First-principles data

Within DFT-PBEsol, AgNCO in R3m (remark: without LO-TO splitting) is found to have a highest optical phonon frequency at Γ of 2186 1/cm.

LiP2Pa in #14 was studied in r2SCAN+rVV10 (remark: without LO-TO splitting), where its highest optical phonon frequency at Γ equals 500 1/cm.

Within DFT (r2SCAN), MoN in #194 (-1.6% biaxial strain in the (0001) plane) (remark: without LO-TO splitting) is found to have a highest optical phonon frequency at Γ of 628 1/cm.

hcp Ag (at 3 GPa) was studied in EAM (force field) (remark: without LO-TO splitting), where its highest optical phonon frequency at Γ equals 185 1/cm.

Within SevenNet-l3i5 (machine-learned potential), Al3NiPtRh in #99 (remark: without LO-TO splitting) is found to have a highest optical phonon frequency at Γ of 358 1/cm.

Within DFT-PBEsol, GaN3ScY in #156 (remark: without LO-TO splitting) is found to have a highest optical phonon frequency at Γ of 613 1/cm.

CCaFKO3 in #187 was studied in DFT (r2SCAN) (remark: without LO-TO splitting), where its highest optical phonon frequency at Γ equals 1474 1/cm.

Within DFT-PBEsol, vacancy-ordered double perovskite Cs2PtBr6 in Fm-3m (remark: without LO-TO splitting) is found to have a highest optical phonon frequency at Γ of 232 1/cm.